DFT results

MnCo2Ga4 (space group #166), (01-15) facet by DFT-r2SCAN (remark: on (01−15), N next to Ga, H to Co) -> NH3 dissociation barrier starting from the gas-phase molecule at the r2SCAN level 0.44 eV, kinetic barrier to dissociation of surface-bound NH3 with the r2SCAN meta-GGA 1.26 eV, E_TS(NH3 dissociation, r²SCAN) 0.44 eV